Simulation summary

- Ba2Sc2O5 [P4/mmm, no. 123], at 20 GPa: PET-MAD-S 1.6 (machine-learned potential) C44 70.19 GPa, Poisson's ratio ν_H in the Hill approximation 0.333, longitudinal sound speed in the polycrystalline material 6.900 km s⁻¹, aggregate shear-wave velocity V_S 3.452 km s⁻¹, Debye temperature (elastic) 482.3 K
- Ti2MoNi [Fm-3m, no. 225]: DFT-PBEsol C44 76.86 GPa, Poisson's ratio ν_H in the Hill approximation 0.301, longitudinal sound speed in the polycrystalline material 6.315 km s⁻¹, aggregate shear-wave velocity V_S 3.369 km s⁻¹, Debye temperature (elastic) 464.3 K
- CoMgSb [F-43m, no. 216]: DFT-PBEsol C44 45.51 GPa, direction-averaged Drude plasma frequency 5.415 eV, mean ρ_0 × λ over crystal directions 8.328 10⁻¹⁶ Ω m², Poisson's ratio ν_H in the Hill approximation 0.289, longitudinal sound speed in the polycrystalline material 5.061 km s⁻¹, aggregate shear-wave velocity V_S 2.755 km s⁻¹
- In3Al2P2Sb3 [R3m, no. 160]: DFT-PBEsol C44 23.60 GPa, Poisson's ratio ν_H in the Hill approximation 0.292, empirically estimated Vickers hardness 3.993 GPa, longitudinal sound speed in the polycrystalline material 4.330 km s⁻¹, aggregate shear-wave velocity V_S 2.348 km s⁻¹, Debye temperature (elastic) 255.1 K
- HgMg7S6Se2 [P3m1, no. 156]: PET-MAD-S 1.6 (machine-learned potential) C44 16.07 GPa, Poisson's ratio ν_H in the Hill approximation 0.346, longitudinal sound speed in the polycrystalline material 5.048 km s⁻¹, aggregate shear-wave velocity V_S 2.451 km s⁻¹, Debye temperature (elastic) 284.2 K
- BaAg4Sb2 [R-3m, no. 166]: MACE-MPA-0 (machine-learned potential) C44 7.50 GPa, Poisson's ratio ν_H in the Hill approximation 0.402, longitudinal sound speed in the polycrystalline material 2.765 km s⁻¹, aggregate shear-wave velocity V_S 1.118 km s⁻¹, Debye temperature (elastic) 128.7 K
- Fe2Co9Pd [P3m1, no. 156]: EAM (force field) C44 52.51 GPa, Poisson's ratio ν_H in the Hill approximation 0.354, longitudinal sound speed in the polycrystalline material 5.186 km s⁻¹, aggregate shear-wave velocity V_S 2.466 km s⁻¹, Debye temperature (elastic) 365.2 K
- TaPt3 [Pm-3m, no. 221]: DFT-PBEsol C44 79.74 GPa, direction-averaged Drude plasma frequency 4.371 eV, mean ρ_0 × λ over crystal directions 8.178 10⁻¹⁶ Ω m², Poisson's ratio ν_H in the Hill approximation 0.371, longitudinal sound speed in the polycrystalline material 4.397 km s⁻¹, aggregate shear-wave velocity V_S 1.988 km s⁻¹
- Mg6NiGa2 [P-62m, no. 189]: DFT (r2SCAN) C44 33.23 GPa, Poisson's ratio ν_H in the Hill approximation 0.264, longitudinal sound speed in the polycrystalline material 5.283 km s⁻¹, aggregate shear-wave velocity V_S 2.991 km s⁻¹, Debye temperature (elastic) 373.8 K
- VMn3Se6 [R-3, no. 148]: SevenNet-0 (machine-learned potential) C44 27.43 GPa, Poisson's ratio ν_H in the Hill approximation 0.253, longitudinal sound speed in the polycrystalline material 3.835 km s⁻¹, aggregate shear-wave velocity V_S 2.205 km s⁻¹, Debye temperature (elastic) 265.0 K
- Na2AgPd3Al4 [P-4m2]: PET-OMAD-S (machine-learned potential) (remark: doubtful: it relaxed to a cell whose proportions differ from the given one's by over 8%) C44 24.36 GPa, Poisson's ratio ν_H in the Hill approximation 0.397, longitudinal sound speed in the polycrystalline material 4.187 km s⁻¹, aggregate shear-wave velocity V_S 1.733 km s⁻¹, Debye temperature (elastic) 221.2 K
- Ga4Al2As5Sb [P3m1, no. 156]: DFT-PBEsol C44 30.19 GPa, Poisson's ratio ν_H in the Hill approximation 0.263, empirically estimated Vickers hardness 5.481 GPa, longitudinal sound speed in the polycrystalline material 4.831 km s⁻¹, aggregate shear-wave velocity V_S 2.741 km s⁻¹, Debye temperature (elastic) 315.6 K
- PtCuAg2 [P4mm, no. 99]: MACE-MPA-0 (machine-learned potential) C44 56.84 GPa, Poisson's ratio ν_H in the Hill approximation 0.340, longitudinal sound speed in the polycrystalline material 3.710 km s⁻¹, aggregate shear-wave velocity V_S 1.825 km s⁻¹, Debye temperature (elastic) 242.9 K
- RhNi2Co3 [P4/mmm, no. 123]: MACE-MPA-0 (machine-learned potential) C44 146.7 GPa, Poisson's ratio ν_H in the Hill approximation 0.272, longitudinal sound speed in the polycrystalline material 6.248 km s⁻¹, aggregate shear-wave velocity V_S 3.497 km s⁻¹, Debye temperature (elastic) 511.7 K
- HfSnSi2O8 [I-4m2, no. 119]: SevenNet-l3i5+D3(BJ) (machine-learned potential) C44 88.73 GPa, Poisson's ratio ν_H in the Hill approximation 0.306, longitudinal sound speed in the polycrystalline material 7.413 km s⁻¹, aggregate shear-wave velocity V_S 3.922 km s⁻¹, Debye temperature (elastic) 590.0 K
- Ta3V3In2 [I4mm, no. 107]: MACE-MPA-0 (machine-learned potential) C44 80.95 GPa, Poisson's ratio ν_H in the Hill approximation 0.326, longitudinal sound speed in the polycrystalline material 4.593 km s⁻¹, aggregate shear-wave velocity V_S 2.334 km s⁻¹, Debye temperature (elastic) 300.8 K